r²SCAN with HSE06 band edges predicts that a N self-interstitial in orthorhombic BeGeN2 (space group Pna21, No. 33) (μi fixed by the host's decomposition phases) has an E_f(q = -3, EF = E_VBM) of 18.44 eV.